Computed values

Task: estimate the r2SCAN+rVV10 result for Mg5P2Te2 in R-3m.
Answer: unit-cell volume (hexagonal axes, Z = 3) 617.2 Å³

Task: estimate the r²SCAN result for Co5Ni3Pt7 in Cmmm.
Answer: conventional cell volume 786.0 Å³ and number of formula units Z 4